Calculations on rhombohedral Sc2SeTe2 in R3m with PBE+D3(BJ) yield a volume of the conventional unit cell (hexagonal axes, Z = 3) of 404.0 Å³ and a volume per atom of 26.93 Å³.
With r2SCAN meta-GGA, we obtain for orthorhombic PtCo5 in Cmmm a volume of the conventional unit cell (12 atoms) of 141.0 Å³ and a volume per atom of 11.75 Å³.
Calculations on Mg7Bi in Fm-3m with r2SCAN meta-GGA yield a volume of the conventional unit cell of 749.1 Å³ and a number of atoms in the cell of 32.
Calculations on tetragonal TlInSe2 in I4/mcm with DFT-LDA yield a volume of the conventional unit cell (16 atoms) of 410.9 Å³ and a volume per atom of 25.68 Å³.
Calculations on rhombohedral BiSnGa in R3m with r2SCAN+rVV10 yield a volume of the conventional unit cell (hexagonal axes) of 233.6 Å³ and a number of atoms in the cell of 9.
Calculations on tetragonal WTaSi4 in P4/mmm with DFT (PBEsol) yield a volume of the conventional unit cell of 83.09 Å³ and a number of atoms in the cell of 6.
With r2SCAN meta-GGA, we obtain for rhombohedral MgSiN2 in R-3m a volume of the conventional unit cell (hexagonal axes) of 100.4 Å³ and a number of atoms in the cell of 12.
With vdW-DF-cx, we obtain for tetragonal IrLaGe in I41md a volume of the conventional unit cell of 270.0 Å³ and a number of atoms in the cell of 12.
Calculations on tetragonal InKH2F4 in I422 with DFT-LDA yield a volume of the conventional unit cell (16 atoms) of 208.5 Å³ and a volume per atom of 13.03 Å³.
Calculations on triclinic Sb4In2Se3S5Cl2 in P1 with PET-OMAD-S (machine-learned potential) yield a volume of the conventional unit cell of 366.2 Å³ and a number of atoms in the cell of 16.
With r2SCAN meta-GGA, we obtain for rhombohedral HoRbO2 in R-3m a volume of the conventional unit cell (hexagonal axes) of 202.1 Å³ and a number of atoms in the cell of 12.
Calculations on Rh3CuGa2 in P-3m1 with r2SCAN meta-GGA yield a volume of the conventional unit cell (6 atoms) of 79.22 Å³ and a volume per atom of 13.20 Å³.
Calculations on InAlO3 in Pm-3m with r2SCAN+rVV10 yield a volume of the conventional unit cell of 48.90 Å³ and a number of atoms in the cell of 5.
Calculations on orthorhombic Rh2MoV3 in Cmmm with r2SCAN meta-GGA yield a volume of the conventional unit cell of 334.8 Å³ and a number of formula units Z of 4.
With DFT (PBEsol), we obtain for Zr4Ta4ZnAu3 in I4mm a volume of the conventional unit cell of 443.5 Å³ and a number of atoms in the cell of 24.
Calculations on SrInP in P3m1 with DFT (PBEsol) yield a volume of the conventional unit cell (3 atoms) of 82.48 Å³.
Calculations on hexagonal Ga2Ba3Ge4 in P-62m with r2SCAN meta-GGA yield a volume of the conventional unit cell of 499.3 Å³, a number of atoms in the cell of 18 and a volume per atom of 27.74 Å³.
Calculations on In5Ga3NAs7 in R3 with DFT (PBEsol) yield a volume of the conventional unit cell (hexagonal axes, Z = 3) of 1059 Å³ and a volume per atom of 22.07 Å³.
With DFT (PBEsol), we obtain for rhombohedral Si3C in R3m a volume of the conventional unit cell (hexagonal axes, 12 atoms) of 170.3 Å³ and a volume per atom of 14.19 Å³.
Calculations on monoclinic Mn2Si2O8Te in Cm with r2SCAN+U yield a volume of the conventional unit cell (26 atoms) of 372.1 Å³.
Calculations on rhombohedral TiZr2Mo2N5 in R-3m with DFT (PBEsol) yield a volume of the conventional unit cell (hexagonal axes) of 313.5 Å³ and a number of formula units Z of 3.
Calculations on ScInO3 in R-3c with DFT (PBE) yield a volume of the conventional unit cell (hexagonal axes, Z = 6) of 380.5 Å³.
Calculations on hexagonal Rb2Se2 in P-62m with r2SCAN meta-GGA yield a volume of the conventional unit cell (12 atoms) of 472.9 Å³.
With r2SCAN meta-GGA, we obtain for tetragonal V2Nb2Ta3S2 in I4/mmm a volume of the conventional unit cell of 305.8 Å³ and a number of formula units Z of 2.
Calculations on tetragonal AlIn4Sb4As in I-4m2 with r2SCAN meta-GGA yield a volume of the conventional unit cell of 652.5 Å³ and a number of formula units Z of 2.
Calculations on monoclinic WP2 with DFT (PBE) yield a volume of the conventional unit cell (12 atoms) of 178.0 Å³.
Calculations on orthorhombic Ir2YB2 in Fddd with r2SCAN meta-GGA yield a volume of the conventional unit cell (Z = 8) of 582.8 Å³ and a volume per atom of 14.57 Å³.
With MACE-MPA-0 (machine-learned potential), we obtain for orthorhombic In3YN4 in Cmmm a volume of the conventional unit cell (16 atoms) of 215.7 Å³.
Calculations on γ-AlNaO2 with SevenNet-0 (machine-learned potential) yield a volume of the conventional unit cell (16 atoms) of 206.5 Å³.
Calculations on trigonal Ga15CuS16 in P3m1 with HSE06+D3 yield a volume of the conventional unit cell of 664.6 Å³ and a number of formula units Z of 1.
Calculations on orthorhombic Ag4Pd4YLu in Amm2 with r2SCAN meta-GGA yield a volume of the conventional unit cell of 351.2 Å³, a number of formula units Z of 2 and a volume per atom of 17.56 Å³.
With DFT (PBEsol), we obtain for Ba2SnO4 in Pbam a volume of the conventional unit cell of 231.9 Å³ and a number of formula units Z of 2.